A defect pair of molybdenum-site tantalum and sulfur-site fluorine in 2H-MoS2 [P63/mmc, hexagonal] was studied in HSE06, where its Eb (positive = bound) for Fermi energy at the valence band edge equals 0.83 eV, its Eb (positive = bound) for Fermi energy at mid-gap equals 0.67 eV, its Eb (positive = bound) for Fermi energy at the conduction band edge equals 0.29 eV and its Eb (positive = bound) for neutral pair from neutral constituents equals 1.39 eV. Within r²SCAN, Ti3TaN [Pm-3m, cubic] is found to have an average Bader volume of Ti of 11.2 Å3, an average Bader volume of Ta of 27.4 Å3 and an average Bader volume of N of 11.2 Å3. Au2HgCl2Br2 [C2, monoclinic] was studied in PET-OMAD-S+D3(BJ) (machine-learned potential), where its E_f equals -0.3 eV/atom. Within r²SCAN, HgCr2S4 [Fd-3m, cubic] (temp. 600 K) is found to have a median MFP of heat-carrying phonons of 7.3 nm, a median heat-carrier speed of 2.2 km/s and a median τph (heat carriers) of 4.5 ps. Ti3Nb3C2As2 [Cm] was studied in PET-MAD-S 1.6 (machine-learned potential), where its V/N equals 14 A^3/atom. Ba4PtPd2 [I-42d] was studied in HSE06, where its electronic density of states near the Fermi level (within about 0.4 eV) equals 0.467 states/eV per atom. TaMn2Pd9 [I4/mmm, tetragonal] was studied in Meep, on r2SCAN, where its wire-grid polarizer extinction ratio at 365 nm equals 33.0 dB and its transmission of the wire grid at 365 nm equals 69 %. Within r2SCAN with HSE06 band edges, strontium-site manganese in alpha-SrCN2 (remark: further charges may be stable) is found to have a ZPL (e⁻ capture at q = +1) of 3.53 eV, a relaxation energy E_rel (electron capture, initial charge +1) of 1.26 eV, a ⟨ħω⟩ (e⁻ capture, initial q = +1) of 74 meV, a lower bound on the Huang–Rhys factor S for electron capture in charge state +1 of 17.0, a classical electron capture barrier ΔEb (initial charge +1) of 1.02 eV and a peak emission energy Eem for electron capture at charge +1 (if radiative) of 2.26 eV. Lu2N [R-3m, rhombohedral] (at the lattice parameters of Sc2N) was studied in r²SCAN, where its electrical resistivity at 300 K equals 23 μΩ·cm. Within r²SCAN, Zr4N3 [C2/m, monoclinic] is found to have a phonon-limited resistivity at room temperature along the most conductive direction (r2SCAN, with any spin-orbit correction) of 25.38 μΩ·cm. Within HSE06, hole transport in DyPdSb [P63mc, hexagonal] is found to have a peak relaxation-time-normalized power factor at room temperature of 1.1 ×10¹⁰ W/(m K² s), a peak relaxation-time-normalized power factor at 600 K of 3.4 ×10¹⁰ W/(m K² s) and a peak relaxation-time-normalized power factor at 900 K of 6.0 ×10¹⁰ W/(m K² s). Within r²SCAN, CaSeO3 [P21/c] is found to have an energy separation ΔE to the next valence band of 0.00 eV. Ru3As2P10 [P1, triclinic] was studied in SevenNet-l3i5 (machine-learned potential), where its E_f equals -0.4 eV/atom. Within r2SCAN+rVV10 with HSE06 band edges, the HfO2(010) (Pbca)/HfZrO4(001) (P-1) [baddeleyite (001)] heterojunction is found to have a VBO (film − the substrate) of -0.50 eV and a CBO (film − the substrate) of 0.14 eV. the HgGa4P4Se(0001) surface [R3m, rhombohedral] (half a layer of Hg termination above P, from the bulk band edges) was studied in HSE06, where its surface electron affinity χ equals 2.8 eV. Gd(IO3)3 [P21/c, monoclinic] was studied in r2SCAN and HSE06, where its strongest infrared line wavenumber equals 749 cm^-1, its integrated intensity of the strongest infrared absorption band equals 1429 km/mol, its sum of infrared (IR) band intensities equals 7368 km/mol and its maximum polar LO phonon wavenumber equals 882 cm^-1. LiHg2BSe4 [I-4, tetragonal] (under biaxial strain of +3% in the (001) plane) was studied in PBE0 (remark: without LO-TO splitting), where its top zone-centre optical mode equals 565 cm^-1. Within r²SCAN, YPdPtAl [P-3m1, trigonal] is found to have a minimum Pd–Al interatomic distance of 2.60 angstrom, a minimum Pt–Al interatomic distance of 2.61 angstrom and a minimum Y–Pt interatomic distance of 2.92 angstrom. PdAu6Zn2 [C2/m, monoclinic] was studied in r²SCAN, where its real part of the relative permittivity at 633 nm equals -15 and its Im(ε) at 633 nm equals 9.2. Within r2SCAN+rVV10, sulvanite-type Cu3NbTe4 is found to have an energy separation ΔE to the next valence band of 0.00 eV. Y2Pd9Sn [P4/mmm] was studied in r²SCAN (remark: metallic, and in good metals electrons carry most of the heat), where its K/μ equals 2.51, its longitudinal speed of sound equals 4.65 km/s, its S-wave velocity VS equals 2.37 km/s, its average sound velocity equals 2.66 km/s, its Debye temp. equals 309 K and its minimum lattice thermal conductivity κ_min equals 0.80 W/m·K. Ta2VC2 [R-3m, rhombohedral] was studied in r²SCAN, where its σ_abs/V for a small spherical nanoparticle in water at λ = 400–700 nm equals 11 μm²/μm³ and its σ_abs/V for a small spherical nanoparticle in water at λ = 700–1350 nm equals 5.6 μm²/μm³. Within r²SCAN, Fe3N [C2221, orthorhombic] is found to have a reflectivity for light of wavelength 450 nm of 51 %, a reflectivity for light of wavelength 550 nm of 56 %, a reflectivity for light of wavelength 633 nm of 56 % and a reflectivity for light of wavelength 650 nm of 56 %. Within r²SCAN, Cd2ZnSe2S [Cmc21] is found to have a V/N of 25 A^3/atom.